Calculated properties

europium iridium silicide EuIr₂Si₂ (space group I4/mmm) by revPBE+D3 (remark: in its own antiferromagnetic order) → net magnetic moment 0.00 μB per atom
magnesium copper germanide MgCuGe (space group I4/mmm) by r²SCAN → interband ε2 (3 eV) 12, interband ε2 (5 eV) 8.4
cesium palladium chloride Cs₃PdCl₆ (space group P2₁/c) by r2SCAN+rVV10 → energy above hull 82 meV/atom, cohesive energy 3.14 eV/atom, density 3.51 g/cm³
cesium gallium selenide CsGaSe₂ (space group C2/c), In_{Ga} center, 1 of 8 replaced by r²SCAN → substitution energy 0.24 eV
SrIr4Si3 (space group P4/mmm) by r²SCAN → resistivity times mean free path along worst axis 14.4 ×10⁻¹⁶ Ω m²
Hf₂SeS₃ (space group P3̄m1), valence-band holes by HSE06 + SOC → Seebeck coefficient at 900 K (doping 1e+18 per cm³) 691 μV/K, Seebeck coefficient at 900 K (doping 1e+19 per cm³) 493 μV/K, Seebeck coefficient at 900 K (doping 1e+20 per cm³) 297 μV/K, Seebeck coefficient at 900 K (doping 1e+21 per cm³) 115 μV/K
Pd-Cu-Sn compound Pd₂CuSn (space group Fm3̄m) by r²SCAN → interband ε2 (0.5 eV) 17, interband ε2 (0.75 eV) 4.7, interband ε2 (1 eV) 2.2, interband ε2 (1.25 eV) 1.3, interband ε2 (1.5 eV) 1.1, interband ε2 (2 eV) 6.3
cadmium mercury selenide Cd₃HgSe₄ (space group P4̄3m) by GAM → volume 31.8 Å³ per atom
barium strontium zirconium oxide BaSrZr₂O₆ (space group Cmmm) by r²SCAN → shear modulus 95.7 GPa, Young's modulus 239 GPa, Poisson ratio 0.25, density 5.78 g/cm³, hydrostatic bulk modulus 156 GPa, universal anisotropy index 0.09
rubidium lanthanum mercury fluoride Rb₂LaHgF₈ (space group P1̄) by r²SCAN → site moments (Hg) 0.32 μB
Ta-Ru-Co compound Ta₆RuCo (space group Pm3̄) by r²SCAN → density 15.64 g/cm³, mean distance to the nearest neighbour 2.620 Å, lattice constant a 5.095 Å, mean distance from the Ta site to its 14 nearest neighbours 2.961 Å
NaLiMoO4 (space group Cmcm) by r²SCAN → energy above hull 33 meV/atom, cohesive energy 5.05 eV/atom, density 3.37 g/cm³
nickel cobalt manganese sulfide NiCoMnS₃ (space group P2₁/m) by r2SCAN+rVV10 → elastic constant (C44) 36.6 GPa, elastic constant (C55) 27.6 GPa, elastic constant (C66) 21.0 GPa, elastic constant (C15) 6.7 GPa, elastic constant (C25) 5.0 GPa, elastic constant (C35) 29.4 GPa
palladium indium fluoride Pd₂InF₇ (space group C2/c) by r²SCAN → volume 15.2 Å³ per atom
Co₂Al₉ (101)/V₃Sn (111) by r2SCAN+rVV10 → work of separation 4.01 J/m², shortest distance across 2.21 Å
YTiO3F (space group C2/m), holes by r2SCAN + SOC → Seebeck coefficient at 300 K (doping 1e+18 per cm³) 767 μV/K, Seebeck coefficient at 300 K (doping 1e+19 per cm³) 569 μV/K, Seebeck coefficient at 300 K (doping 1e+20 per cm³) 371 μV/K, Seebeck coefficient at 300 K (doping 1e+21 per cm³) 177 μV/K
bismuth monophosphide (space group C2/m) by r2SCAN+rVV10 → colour CIELAB (L*) 79, colour CIELAB (a*) 0.00, colour CIELAB (b*) 4, colour CIELAB (C*) 4
Hf-Cu-Ga compound HfCuGa (space group P6̄m2) by HSE → bulk modulus 132 GPa
Si₁₋ₓGeₓ (x = 0.5625)/Si₁₋ₓGeₓ (x = 0.34375) heterojunction, coherently strained to (001)-oriented Si₀.₂₅Ge₀.₇₅ by HSE06 + SOC → electron barrier from the first layer into the second -0.211 eV, hole barrier from the first layer into the second 0.110 eV, theoretical first layer's gap 0.855 eV, theoretical second layer's gap 0.754 eV
mercury cadmium fluoride Hg₃CdF₈ (space group Pm3̄m) by r2SCAN shifted to the HSE06 gap + SOC → refractive index at long wavelengths 1.73, electronic permittivity 2.99, refractive index at 589 nm 1.76, Abbe number 32, onset of direct absorption at 1 per μm 3.90 eV, theoretical onset above band gap 0.97 eV
calcium bismuth tantalum oxide CaBiTaO₅ (space group Pbca) by r²SCAN → theoretical least direct gap with spin-orbit coupling 3.32 eV
tellurium replacing silicon at the interface between NiSi(001) and Si(001), 1.12 × 10¹⁴ atoms per square centimeter by HSE (remark: a nearly equal site gives another shift; an idealized interface; the same calculation in r2SCAN failed its lab check) → shift of the electron barrier (doped less clean) -0.19 eV
Y-In-Sn compound YInSn (space group Cmcm) by r²SCAN → unscreened plasma energy of free electrons 4.85 eV, least unscreened plasma energy over polarisations 4.01 eV, lowest plasmon 13.03 eV, plasmonic quality −ε1/ε2 at 633 nm 0.28, sunlight absorbed by an opaque piece 36 %, daylight through a 10 nm film 23 %
Rb3CdB5O10 (space group P21/c) by r²SCAN → bulk over shear modulus 3.38, longitudinal sound speed 3.60 km/s, transverse sound speed 1.66 km/s, mean sound speed 1.87 km/s, Debye temperature 225 K, minimum lattice thermal conductivity 0.63 W/(m K)